Simulation summary

amorphous Hf2Si2O5N2, O on N's site, mean over sites by hybrid DFT (HSE06) (remark: this method failed its lab check in oxides; a learned potential made the glass) -> (1+/1-) charge transition level above the VBM 3.61 eV, (1+/1-) charge transition level below the CBM 0.78 eV
MnNbO4 (#119) by DFT (r2SCAN) -> mean local plus induced spin moment per Mn atom 3.99 μ_B
Tl3Bi(AsO4)2 (#164) by DFT (r2SCAN) -> dNN(As–O) 1.66 Å, dNN(Bi–O) 2.34 Å, dNN(Tl–O) 2.45 Å
BaPd3Ag2 (P6/mmm) by DFT (r2SCAN) -> resistivity at 300 K with current parallel to a 20 μΩ·cm, electrical resistivity along the c axis at 300 K 9.9 μΩ·cm
iron disilicide (#140) by DFT (r2SCAN) (remark: not the ground state) -> density ρ 5.090 g/cm^3, ⟨dNN⟩ 2.392 Å, unit-cell edge length a 5.593 Å, cell parameter along the c axis 4.673 Å, Fe-site bond length averaged over the 10 nearest neighbours 2.403 Å [experiment: FeSi2 (β, Cmce): density 4.93 g/cm³ (300 K)]
Mg2ZnGa9 (#123) by DFT (r2SCAN) -> volume-specific absorption cross-section σ_abs/V of a small sphere in H₂O (400–700 nm) 3.0 μm²/μm³, volume-specific absorption cross-section σ_abs/V of a small sphere in H₂O (700–1350 nm) 0.71 μm²/μm³
MgPtO3 (Cmcm) by DFT (r2SCAN) -> electron band mass 1.10 mₑ
Ni9Pt7 (#166) by DFT (r2SCAN) -> ΔEf -0.07 eV/atom
BaRh12B6 (#166) by DFT (r2SCAN) -> intraband plasma frequency 3.13 eV, rms electron group velocity at EF 2.48 ×10⁵ m/s, ρ0λ product 14.1 ×10⁻¹⁶ Ω m², plasma frequency along the direction where it is lowest 2.90 eV, maximum Drude plasma frequency 3.55 eV, resistivity–mean free path product along the best axis 12.1 ×10⁻¹⁶ Ω m²
CaMgIn2 (#123) by DFT (r2SCAN) -> average Bader volume of Ca 14.6 Å3, average Bader volume of Mg 10.8 Å3, average Bader volume of In 37.6 Å3
ZrPd8In2 (#12) by DFT (r2SCAN) -> number of electrons in occupied 5p states per In atom 2.0, centre of gravity of the occupied In 5p states with respect to the Fermi energy -3.64 eV
RbKZrBr6 (#163) by r2SCAN+rVV10 shifted to the HSE06 gap -> photon energy at which the direct absorption coefficient reaches 1 μm⁻¹ 4.07 eV, calculated onset energy in excess of the band gap Eg 0.00 eV, photon energy at which the direct absorption coefficient reaches 10 μm⁻¹ 4.11 eV, α_dir(589 nm) 0.00 per μm, ideal PCE at 0.5 μm absorber thickness (direct transitions only) 0.0 %
(20-21) Cr2Mn surface (#164) by r2SCAN+rVV10 -> vacuum work function 3.80 eV
BaSrMgSe3 (#62), evaluated at temperature T = 300 K by r2SCAN+rVV10 -> κL ∥ a (within one 100 nm grain) 1.3 W m-1 K-1, lattice contribution to the thermal conductivity along b within one grain of size 100 nm 1.8 W m-1 K-1, κL along c in a single 100 nm grain 0.96 W m-1 K-1
Ba3Ta2VO9 (#164), evaluated at temperature T = 600 K by r2SCAN+U -> frequency at 50% cumulative lattice thermal conductivity for 100 nm grains 83 1/cm, frequency at 90% cumulative lattice thermal conductivity for 100 nm grains 327 1/cm
Mg3Al2Se6 (R-3m) by r2SCAN+rVV10 -> shear elastic modulus 24 GPa, Young's modulus 61 GPa
Ru2NbGa (P4/mmm) by DFT (r2SCAN) -> average Bader volume of Ru 17.2 Å3, average Bader volume of Nb 12.3 Å3, average Bader volume of Ga 11.9 Å3
Ba3Si2As4 (#15), conduction electrons by HSE06 + spin-orbit coupling -> peak thermoelectric power factor per relaxation time at 300 K for a thermopower magnitude of 100 μV/K or more 4.8 ×10¹⁰ W/(m K² s)
low-pressure magnesium boronitride by DFT-PBEsol -> lowest zone-center optical phonon frequency (negative if imaginary) 48.26 1/cm
FeO (Ama2) by r2SCAN+U -> incompressibility 133 GPa [experiment: FeO (wüstite, Fm-3m): bulk modulus 153 GPa (298 K, isothermal, K' fixed at 4)]
zincblende indium monoarsenide, holes by r2SCAN + spin-orbit coupling (remark: The undoped crystal's own electrons and holes change the coefficient by 10 μV/K or more up to 10¹⁹ per cm³ at 300 K, up to 10¹⁹ at 600 K and up to 10²⁰ at 900 K, and the second set's often at heavier doping and lower temperature too. Those values, of which some even have their sign reversed, hang on the gap, and on giving electrons and holes the same relaxation time. r2SCAN usually makes a gap too narrow. HSE06 gives these bands a gap of 0.32 eV) -> Seebeck coefficient α for a doping density of 1e+18/cm³ at 300 K 68 μV K⁻¹, Seebeck coefficient α for a doping density of 1e+19/cm³ at 300 K 240 μV K⁻¹, Seebeck coefficient α for a doping density of 1e+20/cm³ at 300 K 102 μV K⁻¹, Seebeck coefficient α for a doping density of 1e+21/cm³ at 300 K 41 μV K⁻¹
Sc2GaAl3 (#25) by DFT (r2SCAN) -> density of states at the Fermi level 0.36 per eV per atom
Ba2Au4Ga3Si (#115) by DFT (r2SCAN) -> unscreened Drude plasma frequency ħω_p 4.23 eV, smallest principal Drude plasma energy ħω_p 2.50 eV, lowest-energy plasmon 11.10 eV, plasmonic quality factor −ε1/ε2 at 633 nm 0.32, solar absorptance αs (opaque) 36 %, visible light transmittance of a 10 nm film 25 %
wurtzite AlN (P63mc), Y on Al's site next to Y on Al's site by PBE0 -> (1+/0) charge transition level above the VBM 0.55 eV, (0/1-) charge transition level above the VBM 5.85 eV